{"compound": "P-3m1 SnS2(0001) on Pmc21 AlInN2(010) [wurtzite (10-10)]", "method": "r2SCAN+rVV10", "work of separation [J/m²]": 0.55, "shortest distance across [Å]": 3.00, "interface dipole [eV]": 0.31}